When CaAu3Ni2 (space group P6/mmm) (on the lattice of BaAu3Ni2) is calculated with r2SCAN meta-GGA, the magnetic moment is 0.09 μB/atom. We ran r2SCAN meta-GGA on iron boride (Fe2B7) (space group Pbam) and found that its magnetic moment is 0.00 μB/atom.